Simulation summary

amorphous As45Ga16Se39 by r2SCAN with HSE06's shift (remark: a learned potential made the glass) => refractive index (1550 nm) 3.226
tetragonal Rb2PdF5 in #123 by DFT-r2SCAN => volume 19.3 Å³ per atom
Ga0.6875In0.3125As–GaSb0.25As0.75 heterointerface on In0.375Al0.625As(001) by HSE06 + SOC => conduction band discontinuity ΔE_c (positive if higher in the second layer) 0.262 eV, valence band discontinuity ΔE_v (positive if higher in the first layer) -0.239 eV, calculated band gap of the first layer 0.719 eV, calculated band gap of the second layer 0.742 eV
orthorhombic cobalt phosphoselenide (CoPSe) in #61 by DFT-HSE06 => minimum vertical separation between the two lowest conduction bands near the CBM (HSE06, up to 5 eV) 0.16 eV, larger of the average electron and hole effective masses in HSE06 1.10 m0
tetragonal CaZn9Al2 in #141 by DFT-r2SCAN => volume 16.0 Å³ per atom
Y2HfO5 in Pnma by DFT-HSE06 => calculated energy band gap 5.29 eV
TiAs2O7 in C2/c, Al on Ti's site, in the growth that favours it most by r2SCAN with HSE06 band edges (remark: further charges may be stable) => defect formation energy of the -1 charge state for E_F at the valence band edge 2.94 eV
YSe(100) [Fm-3m]/Bi2O2Te(112) [I4/mmm] by r2SCAN+rVV10 => minimum interfacial distance 2.04 Å
monoclinic YAlN2 in #10 by DFT-r2SCAN => direction-averaged hole mass m_h (harmonic mean) 0.423 m0
cubic RbCs2P in #225 by DFT-HSE06 => calculated energy band gap 1.11 eV
tetragonal Ba2MgGa3Ge4 in #115 by DFT-r2SCAN => EFG tensor eigenvalue V_zz for Ba 2.60 ×10²¹ V/m², η_Q(Ba) 0.46, magnitude of C_Q(Ba) 14.8 MHz, highest Ba NQR frequency 7.68 MHz, EFG tensor eigenvalue V_zz for Mg -0.12 ×10²¹ V/m², η_Q(Mg) 0.00
monoclinic GaAl2Te3 in #12, two-dimensional crystal, 1-layer by r2SCAN+rVV10 (remark: doubtful: it includes the strain energy of another functional's geometry) => formation enthalpy -0.38 eV/atom
trigonal CsAgPdCl6 in #149 by r2SCAN+rVV10 => nearest-neighbour Pd–Cl distance 2.33 Å, nearest-neighbour Ag–Cl distance 2.71 Å, nearest-neighbour Cs–Cl distance 3.41 Å
Ga2BNP2 in Cm by r2SCAN+D4 (remark: doubtful: it includes the strain energy of another functional's geometry) => formation enthalpy -0.42 eV/atom
hexagonal TaNb4S8 in #194 by DFT-r2SCAN => volume magnetization μ_0M 0.052 T, P(E_F) 87 %
Rh3Co13 in P-6m2, Cu substituting for Rh (site 1 of 2), 1 in 9 by DFT-PBEsol => electronic density of states near the Fermi level (within about 0.4 eV) 1.162 states/eV per atom, spin polarization P close to the Fermi level -36.60 %, total spin magnetic moment of the cell 70.65 Bohr magnetons, largest single-site spin moment (m_max) 1.757 Bohr magnetons
rhombohedral Zn2GaCr3Te8 in #166 by r2SCAN+rVV10 => D(E_F) 0.016 per eV per atom
orthorhombic Pd2Bi in #36 by r2SCAN+rVV10 => ρ 12.45 g/cm³, E_hull (compound itself excluded from the hull) 47 meV per atom, cohesion energy 4.02 eV/atom, Fermi-level density of states 0.26 per eV per atom
cubic HfRu3B in #221 by DFT-r2SCAN => number of 5d electrons per hafnium atom in filled states 2.7, E_F-referenced center of mass of the occupied Hf 5d partial DOS -2.30 eV, number of 4d electrons per ruthenium atom in filled states 7.2, E_F-referenced center of mass of the occupied Ru 4d partial DOS -2.45 eV, number of 2p electrons per boron atom in filled states 2.4, E_F-referenced center of mass of the occupied B 2p partial DOS -4.25 eV
Cmc21 BaMgF4(010) on Pm-3m BaSnO3(110) by r2SCAN+rVV10 with HSE06 band edges => valence band discontinuity ΔE_v (positive if higher in the film) -2.40 eV, conduction band discontinuity ΔE_c (positive if higher in the film) 4.48 eV
tetragonal BaCaGe in #129, at a temperature of 300 K by DFT-r2SCAN => 50% quantile of the κ_L-weighted phonon frequency distribution 51 cm^-1, 90% quantile of the κ_L-weighted phonon frequency distribution 173 cm^-1
rhombohedral Th2Mn2Co15 in #166, double counting: fixed, bands: r2scan, kelvin: 300 by r2SCAN+DMFT at 300 K with a fixed double counting => smaller of the magnetic-ion shares of the valence and conduction band edge states in DMFT, taken as 0 when no gap exists or a wide band sets it 0.00 %
hexagonal Ba3GaN3 in #176 by DFT-r2SCAN => wavenumber of the softest optical phonon 67 cm^-1, negative-permittivity bandwidth in the 770–1250 cm⁻¹ range 0 cm^-1
half-Heusler YPdSb, at a temperature of 600 K by DFT-r2SCAN => lattice component of thermal conductivity (κ_l) 3.3 W/m·K, k_L (no isotope scattering) 3.3 W/m·K, lattice thermal conductivity at a grain size of 100 nm 2.5 W/m·K, lattice thermal diffusivity 1.9 mm²/s, C_V 1.73 MJ/(m³ K), heat-capacity-weighted anharmonic phonon linewidth as a percentage of frequency 1.5